With r2SCAN+U, we obtain for B2Mn2NiO6 (P2_12_12) a magnetic moment per atom of 0.00 μB/atom.

Experimentally, MgO (Fm-3m) has a bulk modulus of 160 GPa (periclase, isothermal). With DFT (PBEsol), we obtain for MgO (Fm-3m) a bulk modulus B_0 of 158 GPa.

Calculations on ordered Na1.75Li0.25Se (P-43m) with DFT-LDA yield a CBM effective mass of 0.23 m₀.

With a calculation of effective masses (r2SCAN on HSE06's structure, without spin-orbit coupling), we obtain for Ba2HfO6Sn (P4/mmm) an absolute VBM offset between spin channels of 0.00 eV.